PtFe3 [R-3m] was studied in PBEsol, where its net moment equals 8.29 μB/formula unit.
Within r²SCAN, Nb3RuOs2Ge3 [Ima2] is found to have a net moment of 0.00 μB/formula unit.
Within r²SCAN, NbSi2 [Cmcm] is found to have a net moment of 0.00 μB/formula unit.
CoPt3O6 [Cmmm] was studied in r²SCAN, where its net moment equals 0.00 μB/formula unit.
CuAl3As2Se2 [P-4m2] was studied in r2SCANh, where its net moment equals 0.00 μB/formula unit.
Within r²SCAN, Fe5CoGa2 [Pbam] is found to have a net moment of 14.35 μB/formula unit.
ecandrewsite (ZnTiO3) was studied in HSE06, where its net moment equals 0.00 μB/formula unit.
Within r²SCAN, Lu5Te7 [C2/m] is found to have a net moment of 0.00 μB/formula unit.
Y2NiSiO6 [P21] was studied in HSE06, where its net moment equals 0.00 μB/formula unit.
Within HSE06+D3, Y2GaAlS6 [R3m] is found to have a net moment of 0.00 μB/formula unit.
MnFeNi6 [P4/mmm] was studied in r²SCAN, where its net moment equals 10.67 μB/formula unit.
Within r2SCAN+rVV10, TlInO4H2 [R-3m] is found to have a net moment of 0.00 μB/formula unit.
LuSeF [Cmcm] was studied in PBE, where its net moment equals 0.00 μB/formula unit.
BaHfS3 [Pnma] was studied in r²SCAN, where its net moment equals 0.00 μB/formula unit.
Sc3CNCl2 [P3m1] was studied in r2SCAN+rVV10, where its net moment equals 0.00 μB/formula unit.
Within r²SCAN, Y2MnFeSi2 [P-4m2] is found to have a net moment of 0.00 μB/formula unit.
MnTiF6 [Fm-3m] was studied in r²SCAN (remark: other calculations of this phase find no net moment), where its net moment equals 5.00 μB/formula unit.
Within r2SCAN+U, LiNd5Cu2Ta(SO4)6(TeO3)6 [P1] (remark: 4f moments left out; the magnetic order is undecided) is found to have a net moment of 1.00 μB/formula unit.
Within r²SCAN, YOs2B2 [Fddd] is found to have a net moment of 0.00 μB/formula unit.
Within r²SCAN, NaPt3SbTe5 [Cm] is found to have a net moment of 0.00 μB/formula unit.
BaMnGa4O8 [Imm2] was studied in PBE+U (remark: another spin order may be lower), where its net moment equals 5.00 μB/formula unit.
In2C [P-1] was studied in r²SCAN, where its net moment equals 0.00 μB/formula unit.
Within r²SCAN, Y4S5 [I4/m] is found to have a net moment of 0.00 μB/formula unit.
Within r²SCAN, Hf5As2N4 [R-3m] is found to have a net moment of 0.00 μB/formula unit.